* Pb2PTaO6 in Amm2: PBEsol unit cell volume (20 atoms) 283.5 Å³
* rock-salt titanium carbide: AM05 unit cell volume (Z = 4) 78.91 Å³
* Ga3Te4 in C2/m: PBEsol conventional cell volume (14 atoms) 385.8 Å³, volume per atom 27.55 Å³
* face-centered cubic zirconium: MS1 unit cell volume 92.80 Å³, number of atoms in the cell 4, volume per atom 23.20 Å³
* ordered Ba2Zn0.5Cd0.5As2 in Cm: PET-OMat-S (machine-learned potential) (remark: doubtful: this method may have relaxed the cell to another structure than the given one) conventional cell volume 664.0 Å³, number of atoms in the cell 20
* Cu4AuZn in P2_1/m: r2SCAN cell volume V (12 atoms) 153.8 Å³
* Li2ClBr in P-4m2: r2SCAN cell volume 90.53 Å³, number of formula units Z 1
* Pt3Au in Pm-3m: EAM (force field) volume of the unit cell 62.02 Å³, number of atoms in the cell 4
* Ba2CrWO6 in I4/mmm: r²SCAN+U cell volume 276.2 Å³, number of formula units Z 2
* potassium tetrafluoroaluminate in I-4m2: PBEsol volume of the conventional unit cell (Z = 2) 185.0 Å³, volume per atom 15.41 Å³
* Na2HCl in P4/mmm: PET-MAD-S 1.6+D3(BJ) (machine-learned potential) volume of the unit cell (Z = 1) 76.34 Å³
* Pt2PdTeSe5 in Cm: r2SCAN (remark: doubtful: it relaxed to a cell whose proportions differ from the given one's by over 8%) unit cell volume (18 atoms) 397.2 Å³
* ScFeRh4Al2 in P4/mmm: r2SCAN volume of the conventional unit cell (8 atoms) 112.2 Å³, volume per atom 14.02 Å³
* Ga6PAs5 in C2: GFN1-xTB (tight binding) unit cell volume 570.0 Å³, number of atoms in the cell 24
* Ba3Mn2RuO9 in Cm: r²SCAN+U unit-cell volume (30 atoms) 408.3 Å³
* Be2Zn3Se2Te3 in R3m: PBE unit cell volume (hexagonal axes, Z = 3) 733.9 Å³, volume per atom 24.46 Å³
* Nb in Fddd: PET-MAD-S 1.6 (machine-learned potential) cell volume (8 atoms) 146.8 Å³
* LiCuSc2Te4 in I-42m: r2SCAN unit cell volume 511.8 Å³, number of formula units Z 2
* GeSc2SeTe3 in Imm2: r2SCAN unit cell volume 391.9 Å³, number of formula units Z 2
* Al3PAs2 in P3m1: PET-OMAD-S (machine-learned potential) volume of the conventional unit cell 132.3 Å³, number of atoms in the cell 6
* clinopyroxene CaCoSi2O6: r²SCAN+U volume of the conventional unit cell (40 atoms) 445.2 Å³
* LaKSeTe in R3m: r2SCAN volume of the unit cell (hexagonal axes) 428.7 Å³, number of formula units Z 3
* zinc telluride: r2SCAN cell volume V 228.7 Å³, number of atoms in the cell 8
* ZnRhF6 in R-3: HSE06 cell volume (hexagonal axes, 24 atoms) 311.8 Å³